Simulation summary

At the r2SCAN+SOC level, LiPbCrO4 (No. 74) shows a local orbital moment on Cr for spin quantisation along the a axis of -0.028 Bohr magnetons.